Compound; Symmetry; Case; experimental value; Method; Remark; Result
SbAsSe₃; Pnma; -; -; derived from HSE06+D3, and from the study of doping limits (r2SCAN+rVV10, against HSE06's band edges); -; width of the Fermi-level window between the doping limits 0.66 eV
ZnHgMg₂S₄; Cm; -; -; GGA-PBEsol; -; V/N 22.3 Å3/atom
Gd₂CI₂; P3̄m1; -; -; r2SCAN+rVV10; -; "average QTAIM atomic volume of Gd 17.4 Å3; average QTAIM atomic volume of C 21.5 Å3; average QTAIM atomic volume of I 41.1 Å3"
Hg₃MgSe₄(100); P4̄3m; top layer half a layer of Hg, then 2 Se; -; r2SCAN+rVV10; -; average surface stress (f_xx + f_yy)/2 (positive in tension) 0.2 N/m
In₇Pd₃; Im3̄m; +2.4% [001] uniaxial strain, lateral dimensions fixed; -; TM; doubtful; electronic DOS in a window of about ±0.4 eV centered on the Fermi energy 0.301 states/eV per atom
CoSr₂RbO₄; Cmcm; -; -; HSE; -; calculated electronic band gap 3.06 eV
orthorhombic InBr(010)/orthorhombic Ba₂ZnSb₂(010); -; -; -; r2SCAN+rVV10; -; "work of interfacial separation 0.51 J/m2; shortest interatomic distance across the interface 3.05 Å; interfacial dipole 0.80 eV"
Rh₈HfCa₃; P3m1; -; -; MACE-MPA-0 (machine-learned potential); -; K_0 126 GPa
TlNiAlF6; P312; -; -; r2SCAN+U; -; "abs(m_spin) on Ni (SOC) 1.75 Bohr magnetons; total spin magnetic moment with spin-orbit coupling 2.00 μB per formula unit"
zinc-blende GaAs; F-43m; Sn on As's site; "GaAs (F-43m): defect level above the valence band = 0.17 eV (for Sn, acceptor, As site); GaAs (zincblende, F-43m): defect level below the conduction band = 0.006 eV (for Sn, donor)"; r2SCAN with HSE06 band edges; -; "(0/1+) charge transition level above the VBM 0.00 eV; (0/1+) charge transition level below the CBM 1.35 eV; (1−/0) charge transition level above the VBM 0.42 eV; (1−/0) charge transition level below the CBM 0.93 eV"
Nb(110) on CaTiO3(001) (orthorhombic perovskite structure); -; -; -; r2SCAN+rVV10 with HSE06 band edges; -; electron Schottky barrier 0.0105 eV
Mg₄Y₂Ca₃; P3̄m1; -; -; r²SCAN; -; K_0 32 GPa